First-principles data

1. C7H6OS (space group P-1): r2SCAN+rVV10 distance to the convex hull 191 meV atom⁻¹, E_coh 5.04 eV/atom, ρ_calc 1.56 g/cm^3
2. C7H19CoN12 (space group P-1): r2SCAN+rVV10 distance to the convex hull 235 meV atom⁻¹, E_coh 4.15 eV/atom, ρ_calc 1.67 g/cm^3
3. B14MgMn (space group Imma): r2SCAN meta-GGA distance to the convex hull 32 meV atom⁻¹, E_coh 5.85 eV/atom, ρ_calc 3.06 g/cm^3
4. CdF8K3Tl3 (space group R-3m): r2SCAN meta-GGA distance to the convex hull 32 meV atom⁻¹, E_coh 3.53 eV/atom, ρ_calc 5.29 g/cm^3, energy of formation including the spin-orbit interaction -2.366 eV/atom
5. Br6Na2Os (space group P21/c): r2SCAN+rVV10 distance to the convex hull 7 meV atom⁻¹, E_coh 3.11 eV/atom, ρ_calc 4.94 g/cm^3, energy of formation including the spin-orbit interaction -0.921 eV/atom
6. TaS2Br2 (space group P-1): r2SCAN+rVV10 distance to the convex hull 22 meV atom⁻¹, E_coh 4.44 eV/atom, ρ_calc 5.52 g/cm^3, energy of formation including the spin-orbit interaction -0.938 eV/atom
7. LiO3TiTl (space group Cmcm): r2SCAN meta-GGA distance to the convex hull 67 meV atom⁻¹, E_coh 5.22 eV/atom, ρ_calc 6.49 g/cm^3, energy of formation including the spin-orbit interaction -2.380 eV/atom
8. FeO4Sb (space group I-4m2): r2SCAN+U distance to the convex hull 48 meV atom⁻¹, ρ_calc 5.39 g/cm^3, energy of formation including the spin-orbit interaction -1.639 eV/atom; vs measured: FeO4Sb (rutile, P42/mnm): density 6 g/cm³ (powder)
9. As4SiSr4 (space group P42/nmc): r2SCAN+rVV10 distance to the convex hull 31 meV atom⁻¹, E_coh 3.96 eV/atom, ρ_calc 4.39 g/cm^3
10. Ca9Y3Co4O24 (space group P1): r2SCAN+U distance to the convex hull 136 meV atom⁻¹, ρ_calc 4.16 g/cm^3
11. GaNOZn (space group Pca21): r2SCAN meta-GGA distance to the convex hull 10 meV atom⁻¹, E_coh 4.13 eV/atom, ρ_calc 5.91 g/cm^3
12. O8Si2Sr2Ti (space group P4bm): r2SCAN meta-GGA distance to the convex hull 36 meV atom⁻¹, E_coh 6.36 eV/atom, ρ_calc 3.81 g/cm^3
13. HfMnO3 (space group R-3): r2SCAN+U distance to the convex hull 31 meV atom⁻¹, ρ_calc 7.66 g/cm^3, energy of formation including the spin-orbit interaction -3.095 eV/atom
14. KNbO4Tl2 (space group Pmn21): r2SCAN+rVV10 distance to the convex hull 93 meV atom⁻¹, E_coh 4.91 eV/atom, ρ_calc 5.83 g/cm^3, energy of formation including the spin-orbit interaction -1.897 eV/atom
15. AlBr5Li2 (space group Pnnm): r2SCAN+rVV10 distance to the convex hull 54 meV atom⁻¹, E_coh 3.26 eV/atom, ρ_calc 3.10 g/cm^3
16. AuHgKSe2 (space group P2/c): r2SCAN+rVV10 distance to the convex hull 31 meV atom⁻¹, E_coh 2.75 eV/atom, ρ_calc 7.00 g/cm^3, energy of formation including the spin-orbit interaction -0.565 eV/atom
17. C7H7NO4 (space group Pna21): r2SCAN+rVV10 distance to the convex hull 433 meV atom⁻¹, E_coh 4.80 eV/atom, ρ_calc 1.61 g/cm^3
18. InS5ScSr2 (space group Cmc21): r2SCAN meta-GGA distance to the convex hull 22 meV atom⁻¹, E_coh 4.68 eV/atom, ρ_calc 3.85 g/cm^3
19. Dy(IO3)3 (space group P21/c): r2SCAN meta-GGA (remark: 4f levels left out) distance to the convex hull 0.0 meV atom⁻¹, ρ_calc 5.73 g/cm^3, energy of formation including the spin-orbit interaction -1.050 eV/atom; vs measured: Dy(IO3)3 (phase not stated): density 5.86 g/cm³ (calculated X-ray density), formation enthalpy -329 kcal/mol (298 K)
20. PdPtSr6 (space group R-3): r2SCAN meta-GGA distance to the convex hull 11 meV atom⁻¹, E_coh 3.03 eV/atom, ρ_calc 3.98 g/cm^3, energy of formation including the spin-orbit interaction -0.439 eV/atom
21. H8SrY2 (space group Immm): r2SCAN meta-GGA distance to the convex hull 35 meV atom⁻¹, E_coh 3.28 eV/atom, ρ_calc 4.01 g/cm^3
22. F8Hg2Os (space group P-1): r2SCAN meta-GGA distance to the convex hull 26 meV atom⁻¹, E_coh 3.19 eV/atom, ρ_calc 7.65 g/cm^3, energy of formation including the spin-orbit interaction -1.722 eV/atom
23. LaNb3O9 (space group C2): r2SCAN meta-GGA distance to the convex hull 25 meV atom⁻¹, E_coh 6.87 eV/atom, ρ_calc 5.05 g/cm^3
24. Li3Mg2AuO6 (space group C2/m): r2SCAN meta-GGA distance to the convex hull 0.0 meV atom⁻¹, E_coh 4.26 eV/atom, ρ_calc 5.36 g/cm^3, energy of formation including the spin-orbit interaction -1.889 eV/atom
25. BaO5PdY2 (space group P4/mbm): r2SCAN meta-GGA distance to the convex hull 5 meV atom⁻¹, E_coh 6.13 eV/atom, ρ_calc 6.68 g/cm^3
26. B12Cl12Cs2 (space group R-3): r2SCAN meta-GGA distance to the convex hull 0.0 meV atom⁻¹, E_coh 4.60 eV/atom, ρ_calc 2.23 g/cm^3
27. Br2Cl4Cs2Mo (space group I4/mmm): r2SCAN+U+rVV10 distance to the convex hull 0.0 meV atom⁻¹, ρ_calc 3.93 g/cm^3
28. CLa2O7Si (space group P-1): r2SCAN meta-GGA distance to the convex hull 0.0 meV atom⁻¹, E_coh 6.73 eV/atom, ρ_calc 5.04 g/cm^3
29. CePm3S8Tl4 (space group R-3m): r2SCAN+rVV10 distance to the convex hull 0.0 meV atom⁻¹, ρ_calc 6.24 g/cm^3, net magnetisation (Pm-4f moments not included) 1 μB per formula unit
30. PbCo2V2O8 (space group I41cd): r2SCAN+U distance to the convex hull 0.0 meV atom⁻¹, ρ_calc 5.68 g/cm^3, energy of formation including the spin-orbit interaction -1.935 eV/atom
31. Br3InMn (space group Pnma): r2SCAN+U+rVV10 distance to the convex hull 0.0 meV atom⁻¹, ρ_calc 4.81 g/cm^3
32. BaMg2CrN4 (space group Pmn21): r2SCAN meta-GGA distance to the convex hull 74 meV atom⁻¹, E_coh 4.37 eV/atom, ρ_calc 4.28 g/cm^3